Calculated properties

monoclinic Cu3B2P3O15H3 [Cc, monoclinic] by r2SCAN+U -> average net Bader charge per Cu atom 1.36 e, average net Bader charge per H atom 0.65 e, average net Bader charge per B atom 2.46 e, average net Bader charge per P atom 3.90 e, average net Bader charge per O atom -1.51 e
Ni8Rh [I4/mmm] by r2SCAN meta-GGA -> average net Bader charge per Ni atom 0.04 e, average net Bader charge per Rh atom -0.31 e
tetragonal HfSc8 [I4/mmm, tetragonal] by r2SCAN meta-GGA -> average net Bader charge per Sc atom 0.47 e
monoclinic PuTl2O2Cl4 [C2/m, monoclinic] by r2SCAN+U -> average net Bader charge per Tl atom 0.79 e, average net Bader charge per Pu atom 2.60 e, average net Bader charge per O atom -0.76 e, average net Bader charge per Cl atom -0.67 e
C6H8Cl2N2O2Zn [Pc] by r2SCAN+rVV10 -> average net Bader charge per N atom -1.34 e, average net Bader charge per H atom 0.13 e, average net Bader charge per Zn atom 1.27 e, average net Bader charge per C atom 0.71 e, average net Bader charge per O atom -1.27 e, average net Bader charge per Cl atom -0.69 e
KMgI2Cl [P21/m] by r2SCAN+rVV10 -> average net Bader charge per K atom 0.85 e, average net Bader charge per Mg atom 1.70 e, average net Bader charge per I atom -0.84 e, average net Bader charge per Cl atom -0.87 e
monoclinic C7H3F3O2 [P21/c, monoclinic] by r2SCAN+rVV10 -> average net Bader charge per C atom 0.51 e, average net Bader charge per H atom 0.31 e, average net Bader charge per O atom -1.24 e, average net Bader charge per F atom -0.67 e
monoclinic HfBr4 [P2/c, monoclinic] by r2SCAN+rVV10 -> average net Bader charge per Hf atom 2.28 e, average net Bader charge per Br atom -0.57 e
AgTa4Te8 [R-3m] by r2SCAN+rVV10 -> average net Bader charge per Ag atom 0.22 e, average net Bader charge per Ta atom 1.29 e, average net Bader charge per Te atom -0.67 e
hexagonal InNb4C2Se [P-6m2, hexagonal] by r2SCAN meta-GGA -> average net Bader charge per Nb atom 1.37 e, average net Bader charge per In atom -0.57 e, average net Bader charge per C atom -1.90 e, average net Bader charge per Se atom -1.10 e
hexagonal GdK3Te2O9 [P63/mmc, hexagonal] by r2SCAN meta-GGA -> average net Bader charge per K atom 0.87 e, average net Bader charge per Gd atom 2.24 e, average net Bader charge per Te atom 3.38 e, average net Bader charge per O atom -1.29 e
Pd2PtAu9 [P4/mmm] by r2SCAN meta-GGA -> average net Bader charge per Pd atom 0.08 e, average net Bader charge per Pt atom -0.11 e, average net Bader charge per Au atom -0.01 e
Zr5RhSb3 [P63/mcm] by r2SCAN meta-GGA -> average net Bader charge per Zr atom 1.25 e, average net Bader charge per Rh atom -1.54 e, average net Bader charge per Sb atom -1.56 e
rhombohedral Bi2Ni3Se2 [R-3m, rhombohedral] by r2SCAN meta-GGA -> average net Bader charge per Ni atom 0.07 e, average net Bader charge per Bi atom 0.49 e, average net Bader charge per Se atom -0.60 e
C5H5AlBr3N [P21/c] by r2SCAN+rVV10 -> average net Bader charge per N atom -1.56 e, average net Bader charge per H atom 0.11 e, average net Bader charge per Al atom 2.40 e, average net Bader charge per C atom 0.20 e, average net Bader charge per Br atom -0.79 e
orthorhombic Zr2Hf2Mg3 [Cmmm, orthorhombic] by r2SCAN meta-GGA -> average net Bader charge per Mg atom 0.14 e, average net Bader charge per Hf atom -0.16 e, average net Bader charge per Zr atom 0.01 e